crystal & symmetry & functional & remark & conventional cell volume [Å³] & number of atoms in the cell \\
\hline
intermetallic CoNiCuAl & No. 99 & EAM (force field) & doubtful: it relaxed to a cell whose proportions differ from the given one's by over 8% & 50.20 & 4 \\
copper zinc gallium sulfide Cu2ZnGa2S5 & No. 8 & MACE-MPA-0 (machine-learned potential) & - & 389.2 & 20 \\